Simulation summary

Q: What does r2SCAN give for a DyTaN$_{2}$(110) slab (#62)?
A: The surface energy is 1.9 J/m2.

Q: What does r2SCAN+rVV10 give for the (001) surface of Hf3ZnN (Cmcm)?
A: The surface energy is 2.4 J/m2.

Q: What does r2SCAN give for a Ba$_{2}$Pb(0001) slab (#194) (remark: perhaps lowered by a distortion)?
A: The surface energy is 0.4 J/m2.

Task: estimate the r2SCAN+rVV10 result for a PbTe$_{3}$(100) slab (#129) (top layer PbTe$_{3}$, then PbTe$_{3}$).
Answer: surface energy 0.4 J/m2